Simulation summary

Calculations on AgAuCuSbTe4 [P222, #16] with PET-MAD-S 1.6 (machine-learned potential) yield an E_f of 0.0 eV/atom. Calculations on the 197Au Mössbauer spectrum of SrLaAuGe [F-43m] with r2SCAN meta-GGA yield a quadrupole splitting (QS) at the Au site of 0.00 mm/s. With r²SCAN+rVV10, we obtain for Rb4Ce3ScS8 [R-3m, #166] an energy above hull (E_hull) of 24 meV atom⁻¹, an atomisation energy per atom of 4.90 eV/atom and a mass density of 3.91 g/cm3. Calculations on Sc6UO12 [R-3, #148] with MACE-MPA-0+D3(BJ) (machine-learned potential) yield an E_f of -3.7 eV/atom. With r2SCAN meta-GGA, we obtain for Ca2NiSi3 [Fmmm, #69] a total e–ph coupling constant of 0.28, a relative contribution of the three lowest phonon branches to λ of 10 %, a superconducting transition temperature of 0.00 K, an anisotropic superconducting transition temperature of 0.00 K, a phonon-enhanced Sommerfeld coefficient of 6.8 mJ/(K² mol of formula units) and an electronic density of states N(EF) for both spin directions of 0.38 per eV per atom. Calculations on TiVC [I-42d, #122] with r2SCAN meta-GGA yield a bare plasma frequency ωpl of 2.78 eV, a Fermi velocity vF (rms) of 2.84 ×10⁵ m/s, a product of electrical resistivity ρ and carrier mean free path λ of 18.8 ×10⁻¹⁶ Ω m², a ħω_p,min of 2.50 eV, a maximum plasma frequency of 3.25 eV and a figure of merit ρλ along the optimal transport axis of 13.6 ×10⁻¹⁶ Ω m². With r2SCAN meta-GGA, we obtain for LiPdAl2 [Fm-3m, #225] an absorptive part of the interband relative permittivity at 0.5 eV of 9.3, an absorptive part of the interband relative permittivity at 0.75 eV of 8.4, an absorptive part of the interband relative permittivity at 1 eV of 8.8, an absorptive part of the interband relative permittivity at 1.25 eV of 5.6, an absorptive part of the interband relative permittivity at 1.5 eV of 2.2 and an absorptive part of the interband relative permittivity at 2 eV of 2.0. With r2SCAN meta-GGA, we obtain for Y3Mg2Pd2CuAl [Amm2, #38] a magnitude of e²qQ/h at the Pd site of 179 MHz, a max. NQR freq. (Pd) of 48.0 MHz, a zz component of the Cu electric-field-gradient tensor in its principal axis system of 0.81 ×10²¹ V/m², a η of the EFG at Cu of 0.16, a magnitude of e²qQ/h at the Cu site of 4.33 MHz and a max. NQR freq. (Cu) of 2.17 MHz. Calculations on Rb5KO2Te [P4/mmm, #123] with GGA-PBEsol yield a frequency of the lowest Γ-point optical mode (negative values denote imaginary frequencies) of 38.59 cm-1. With HSE06 hybrid DFT, we obtain for MgZn3S2Te2 [C2] a frequency of the lowest Γ-point optical mode (negative values denote imaginary frequencies) of 69.09 cm-1. With r2SCAN meta-GGA, we obtain for KAlF4 [P21/m] (at 300 K) a lattice thermal conductivity along the a axis within a single 100 nm grain of 1.5 W/(m·K), a κL along b in a single 100 nm grain of 4.5 W/(m·K) and a lattice contribution to the thermal conductivity along c within one grain of size 100 nm of 3.9 W/(m·K). Calculations on KNa2CdH5 [Immm, #71] (in the KNa2MgH5 lattice) with r²SCAN+D4 (remark: without LO-TO splitting) yield a highest Γ-point phonon frequency of 1538 cm-1. With mBJ, we obtain for a neutral Y vacancy defect (Vac_{Y}) in YAlN2 [P-4m2, #115] (32-atom supercell) a calculated E_LUMO − E_HOMO of 0.624 eV. Calculations on Rb5K4Pt2C4I5 [C2] with r²SCAN+rVV10 yield a volume of 37 Å³/atom. Calculations on Ti7CrGa8 [I4/mmm, #139] with r2SCAN meta-GGA yield a rigidity modulus of 64 GPa and a Young's modulus of 160 GPa. Calculations on Ta7P4 [C2/m] with r2SCAN meta-GGA yield a Ta 5d PDOS at EF (states/eV/Ta atom) of 0.63 and a P 3p PDOS at EF (states/eV/P atom) of 0.088. With GGA-PBEsol, we obtain for K3LuTa2O8 [P-3m1, #164] a frequency of the lowest Γ-point optical mode (negative values denote imaginary frequencies) of -33.62 cm-1, an average ε∞ of 3.221, a static refractive index n(0) averaged over directions of 1.795 and a birefringence Δn (ne − no) of 0.034. With r2SCAN meta-GGA, we obtain for CrRu3 [Pm-3m, #221] (uniaxially strained by +0.8% along [001]) a volume of 13 Å³/atom. Calculations on C10H12ClNO2 [P-1] with r²SCAN+rVV10 yield a mean Bader charge on carbon atoms of 0.29 e, a mean Bader charge on hydrogen atoms of 0.09 e, a mean Bader charge on oxygen atoms of -1.20 e, a mean Bader charge on nitrogen atoms of -1.30 e and a mean Bader charge on chlorine atoms of -0.28 e. With r²SCAN shifted to the HSE06 gap, we obtain for KZr(HPO4)(PO4) [P2/c, #13] a n(0) of 1.60, a high-frequency dielectric constant of 2.55, a n at 589 nm of 1.61, a static electronic birefringence of 0.022, an optical birefringence at 589 nm of 0.024 and an Abbe number of 52. Calculations on Se0.78Ga0.22 glass with r²SCAN+rVV10 (remark: a learned potential made the glass; this method failed its lab check; its conductivities tend to be low) yield a kAF (T = 600 K) of 0.158 W/(m·K). Calculations on amorphous Ta74Al26 oxide with r²SCAN+rVV10 (remark: a learned potential made the glass) yield a ρ of 6.723 g/cm3, a Young's modulus of 91.802 GPa, an avg. CN of cations of 5.293, an average distance between bonded atoms of 1.917 angstrom and an energy of formation from the elements of -3.052 eV/atom. Calculations on MnAu4Al2 [I4/mmm, #139] with r²SCAN + spin-orbit coupling yield a magnetocrystalline anisotropy energy per unit volume of -2.32 MJ/m³ and a magnetic anisotropy ΔE of -1.8 meV per magnetic atom. With r2SCAN meta-GGA, we obtain for La2YMgCo [P4/mmm, #123] a reflectivity (450 nm) of 50 %, a reflectivity (550 nm) of 52 %, a reflectivity (633 nm) of 58 % and a reflectivity (650 nm) of 59 %.